First-principles data

Q: What does DFT-r2SCAN give for GdFeNi (space group Imma, No. 74)?
A: The shear modulus is 44 GPa and the Young's modulus is 117 GPa.